DFT results

tetragonal TaNb₂Mn₃ (#123) was studied in r2SCAN, where its volume of the unit cell equals 85.05 Å³, its number of atoms in the cell equals 6 and its volume per atom equals 14.17 Å³.
Within PBEsol, high-temperature tetragonal NbPO₅ is found to have a unit-cell volume (Z = 2) of 169.3 Å³ and a volume per atom of 12.10 Å³.
orthorhombic GeC₂O₆ (#21) was studied in PBEsol, where its unit cell volume equals 188.8 Å³ and its number of formula units Z equals 2.
Within PET-OMAD-S+D3(BJ) (machine-learned potential), monoclinic C₆H₁₈BGaO (#14) is found to have a conventional cell volume of 869.6 Å³ and a number of atoms in the cell of 108.
rhombohedral Mg₆ZnSe₃Te₄ (#160) was studied in HSE06, where its unit-cell volume (hexagonal axes) equals 1253 Å³, its number of atoms in the cell equals 42 and its volume per atom equals 29.83 Å³.
Within optB88-vdW, monoclinic ReSeTe (#6) is found to have a volume of the unit cell of 146.4 Å³ and a number of formula units Z of 2.
hexagonal TiNb₂AlB₈ (#191) was studied in r2SCAN, where its cell volume equals 106.6 Å³, its number of atoms in the cell equals 12 and its volume per atom equals 8.880 Å³.
orthorhombic Nb₂C (#60) was studied in PBE, where its unit cell volume equals 168.8 Å³ and its number of formula units Z equals 4.
orthorhombic ZnSeO₄ (#63) was studied in SevenNet-l3i5 (machine-learned potential), where its unit-cell volume equals 310.8 Å³ and its number of atoms in the cell equals 24.
trigonal TaNbS₂Te₂ (#156) was studied in r²SCAN+D3(BJ), where its unit-cell volume equals 139.7 Å³ and its number of formula units Z equals 1.
Within r2SCAN, orthorhombic Rb₂Au₃ (#71) is found to have a unit cell volume (10 atoms) of 291.6 Å³.
Within r2SCAN, trigonal Au₇Sn₂C (#147) is found to have a conventional cell volume (20 atoms) of 403.8 Å³.
Within BEEF-vdW, hexagonal NiSi (#194) is found to have a unit cell volume (4 atoms) of 51.77 Å³.
rhombohedral B₇NP₆ (#146) was studied in r2SCAN, where its cell volume (hexagonal axes, 42 atoms) equals 451.0 Å³ and its volume per atom equals 10.74 Å³.
Within rev-vdW-DF2, monoclinic Hf₂ClF₇ (#6) is found to have a unit cell volume (10 atoms) of 161.9 Å³ and a volume per atom of 16.19 Å³.
Within PBE+D3(BJ), trigonal ordered Cd₀.₅Zn₀.₅S₀.₇₅Te₀.₂₅ (#156) is found to have a cell volume (8 atoms) of 193.9 Å³ and a volume per atom of 24.24 Å³.
Within PBEsol, monoclinic ordered Sc₀.₅Al₀.₅N (#6) is found to have a volume of the unit cell of 117.5 Å³ and a number of atoms in the cell of 12.
trigonal SrLa₂ (#164) was studied in PBEsol, where its unit cell volume equals 117.7 Å³, its number of formula units Z equals 1 and its volume per atom equals 39.23 Å³.
Within PET-OMat-S (machine-learned potential), cubic Ti₄CoIr₃Sb₄ (#215) is found to have a unit cell volume of 228.5 Å³ and a number of formula units Z of 1.
Within optB88-vdW, hexagonal HgP₂ (#194) is found to have a volume of the unit cell (6 atoms) of 141.6 Å³.
Within rev-vdW-DF2, monoclinic PbHgS₂ (#11) is found to have a volume of the unit cell (8 atoms) of 200.8 Å³.
orthorhombic PdCoSi₂ (#59) was studied in PBEsol, where its cell volume equals 100.0 Å³, its number of atoms in the cell equals 8 and its volume per atom equals 12.50 Å³.
Within PBEsol, BaPt2Sn2 (I4/mmm) is found to have a volume of the unit cell of 246.4 Å³ and a number of atoms in the cell of 10.
Within rVV10, Lu3ScC2F4 (Cm) is found to have a volume of the unit cell of 292.8 Å³, a number of formula units Z of 2 and a volume per atom of 14.64 Å³.
monoclinic ordered BeSiP₁.₅Sb₀.₅ (#5) was studied in r2SCAN, where its unit-cell volume (16 atoms) equals 294.6 Å³ and its volume per atom equals 18.41 Å³.
Within r2SCAN, Ba2InSn7 (P-4m2) is found to have a volume of the conventional unit cell (Z = 1) of 324.5 Å³ and a volume per atom of 32.45 Å³.
Within r2SCAN, Cs2LiPSe4 (Fddd) is found to have a volume of the conventional unit cell of 2220 Å³, a number of formula units Z of 8 and a volume per atom of 34.68 Å³.
monoclinic Bi₄PO₄I (#12) was studied in PBEsol, where its unit cell volume (20 atoms) equals 385.2 Å³ and its volume per atom equals 19.26 Å³.
Within r2SCAN, tetragonal Li₂ZnSiO₄ (#82) is found to have a volume of the conventional unit cell of 162.6 Å³, a number of formula units Z of 2 and a volume per atom of 10.16 Å³.
Within r²SCAN+rVV10, AgB4O6F (C2) is found to have a cell volume V of 533.3 Å³ and a number of formula units Z of 4.
Within PBE, rhombohedral Li₂CoMn₃O₈ (#166) is found to have a volume of the conventional unit cell (hexagonal axes) of 403.1 Å³ and a number of formula units Z of 3.
Within PBEsol, monoclinic Sc₄SbTe₃ (#13) is found to have a unit cell volume (16 atoms) of 392.8 Å³.